According to r²SCAN, ordered Zr₀.₅Ti₀.₅Pt₃ (P6₃/mmc) has a free-carrier plasma frequency of 1.79 eV, an RMS Fermi velocity of 3.85 ×10⁵ m/s, a product of electrical resistivity ρ and carrier mean free path λ of 75.0 ×10⁻¹⁶ Ω m², a plasma frequency along the direction where it is lowest of 1.37 eV, a Drude plasma energy (maximum over directions) of 2.42 eV and a product of bulk resistivity and mean free path (ρ0λ) along the optimal axis of 38.7 ×10⁻¹⁶ Ω m². At the HSE06 level, SrNi₂(PO₄)₂·2H₂O (C2/m) shows a calculated bandgap energy of 5.56 eV. According to PBEsol+DMFT, ReRuIr₄ (P2/m) has a largest persistent d-electron local moment in the paramagnet of 0.070 Bohr magnetons, a largest instantaneous d-electron local moment of 1.550 Bohr magnetons and a mass enhancement factor of 1.031. At the r²SCAN level, Mn₂SnS₄ (P2/m) shows a principal EFG component Vzz at the Sn site of 2.59 ×10²¹ V/m² and a ηQ(Sn) of 0.68.